Na3CuTe2 in Ibam by r²SCAN => G 13 GPa, Young's modulus (Y) 33 GPa
Ba2Cu(AsO4)2 in C2/m by r2SCAN+U => cell volume per atom 17.3 Å3/atom
Co$_2$AlSi$_2$ in P-3m1, +3.38% [1-100]/[11-20] shear strain by LAK => density of states N(E) averaged over approximately E$_F$ ± 0.2 eV 0.294 states/eV per atom
CdZn$_4$Se$_4$S in R3m, bands: hse06, direction: fastest, kelvin: 300, field: 20, length: 50 by ensemble Monte Carlo (on r2SCAN's valleys corrected by HSE06) => peak drift velocity v$_p$ of electrons 1.88 10⁷ cm/s, field E at which electron v$_d$ reaches 90% of v$_{max}$ 27 kV/cm, threshold field E$_{th}$ for peak electron velocity 35 kV/cm, electron velocity roll-off from the peak field E$_p$ to 2E_p 33 %, electron drift velocity under an applied field of 20 kV/cm 1.287 10⁷ cm/s, average electron energy at 20 kV/cm 0.082 eV
Pt$_3$Ag$_2$Cu in P-3m1 by PET-MAD-S 1.6 (machine-learned potential) => formation enthalpy -0.09 eV/atom
elpasolite K2LiScF6 in Fm-3m by r²SCAN => Sc–F nearest-neighbor distance 2.01 Å, Li–F nearest-neighbor distance 2.05 Å, K–F nearest-neighbor distance 2.87 Å
Zr$_2$NiCu in Pm by r²SCAN => net magnetic moment μ 0.07 Bohr magnetons per atom
TiVO4 in Pmc21, (110) surface, 10.4 Å film by HSE06 => specific surface energy 0.49 J m-2
Ca(AsF$_3$)(AsF$_6$)$_2$ in P2$_1$2$_1$2$_1$ by HSE06 => calculated minimum vertical gap between the valence and conduction bands 7.20 eV, calculated E$_g$^SOC 7.19 eV
(001)-oriented Cu$_7$GaAl$_4$ surface in P-1, slab thickness = 6.3 Å by HISS => work function φ 4.60 eV
Li2VO(P2O7) in P21/c by r2SCAN+U => principal component of the electric field gradient at the vanadium site 3.49 ×10²¹ V/m², EFG asymmetry (V) 0.28, modulus of the vanadium nuclear quadrupole coupling e²Qq/h 4.39 MHz, highest NQR transition frequency for V 0.933 MHz
VNi3Pd2 in Cmmm by r²SCAN => absorptive part ε$_2$ of the interband dielectric function averaged from 800 to 2500 nm 70
Y$_2$Ni$_4$SbAs$_3$ in P-4m2 by r²SCAN => Re ε$_r$ at 633 nm wavelength 3.1, imaginary part of the dielectric function at 633 nm 18
antiperovskite Lu$_3$AlC by HISS => calculated electronic band gap 0.00 eV
La$_3$ZnSn in C2/m by r²SCAN => avg. Bader vol. (La) 29.0 Å³, avg. Bader vol. (Zn) 28.1 Å³, avg. Bader vol. (Sn) 39.8 Å³
RbPbNbO$_4$ in P2$_1$/m by HSE06 => calculated minimum vertical gap between the valence and conduction bands 4.68 eV, calculated E$_g$^SOC 4.49 eV, calculated E$_g$^dir (with SOC) 4.55 eV
CaCoC in P4$_2$/mmc by a learned potential, on a structure that the potential relaxed and DFT didn't => V$_{MLIP}$ (MLIP-relaxed geometry, not DFT-relaxed) 15.87 Å3/atom, formation energy from a machine-learning potential on its own relaxed structure without DFT relaxation 0.147 eV/atom, machine-learned force field energy above the hull of competing phases (MLFF-optimised geometry, not optimised by DFT) 279 meV per atom
(001)-oriented Ag$_4$Zn$_2$Ga$_5$ surface in C2/m, slab thickness = 18.9 Å by BEEF-vdW (remark: doubtful: it includes the strain energy of another functional's geometry) => specific surface energy 0.77 J m-2
MgZnTe$_2$ in P-4m2 by r2SCAN+rVV10 shifted to the HSE06 gap => refractive index n (λ → ∞) 2.49, ε$_{inf}$ 6.18, refractive index n (λ = 589 nm) 2.69, birefringence Δn at long wavelengths 0.010, optical anisotropy Δn (589 nm) 0.015, direct absorption edge (α = 1 μm⁻¹) 2.59 eV
AgBi$_3$O$_6$ in P2/m by HSEsol, of the electrons alone, at long wavelengths => optical refractive index 2.530, linear birefringence 0.276
Ba$_2$CeSbO$_6$ in C2/m by HSE06 => maximum absolute local magnetic moment on Ce (atomic-sphere integration) 0.93 μ_B
Sr6AgN in C2/m by PET-MAD-S 1.6 (machine-learned potential) => frequency of the lowest Γ-point optical mode (negative values denote imaginary frequencies) 38.01 cm^-1
Fm-3m CaO(100) on I4/mcm Ba3SiO5(110) by r2SCAN+rVV10 => W$_{sep}$ 0.776 J m-2, smallest cross-interface atomic separation 2.31 Å, interfacial dipole shift 0.481 eV
Sr5Cr2N7 in P-1 by r²SCAN => energy above the hull (EAH) 0.0 meV per atom, cohesive energy 4.63 eV/atom, mass density 4.68 g/cm³
Nd$_3$DyS$_6$ in R-3 by r2SCAN+rVV10 => effective mass of electrons in the (001) plane 2.4 m0, electron effective mass m$_e$* along the c direction 1.1 m0
Y2Sc3Ru2 in C2/m by r²SCAN => principal component of the electric field gradient at the yttrium site 4.93 ×10²¹ V/m², EFG asymmetry (Y) 0.18, principal component of the electric field gradient at the ruthenium site 5.50 ×10²¹ V/m², EFG asymmetry (Ru) 0.18, modulus of the ruthenium nuclear quadrupole coupling e²Qq/h 61.2 MHz, highest NQR transition frequency for Ru 18.2 MHz
pyrochlore scandium pyrosilicate in Fd-3m, Ce-on-Sc substitution (Ce$_{\mathrm{Sc}}$) by HSE06 => E(+1/0) - E$_{VBM}$ 2.96 eV, E$_{CBM}$ - E(+1/0) 2.72 eV
LiMg$_6$N$_4$ in P-43m by PBEsol => cell volume per atom 12.2 Å3/atom
Ce$_2$Te$_4$O$_{11}$Cl$_2$ in P-1 by r²SCAN => energy above the hull (EAH) 0.0 meV per atom, cohesive energy 4.56 eV/atom, mass density 4.76 g/cm³, DFT+SOC formation energy -1.871 eV/atom
(001)-oriented BaSr$_2$TiO$_5$ surface in Immm, Sr termination above 2 O, from the bulk band edges by HSE06 => surface electron affinity (EA) -1.63 eV
K$_3$MoO$_3$(PO$_4$) in C2/m, at a temperature of 300 K by r²SCAN => 50% thermal conductivity accumulation frequency at 100 nm grain size 47 cm^-1
CaCoO$_2$ in Cmmm by PBEsol => net magnetic moment μ 0.50 Bohr magnetons per atom